spinel ZnSc$_2$Se$_4$ was studied in r²SCAN+rVV10 (remark: the crystal is unstable), where its energy to give off solid Se equals 1.56 eV per Se atom.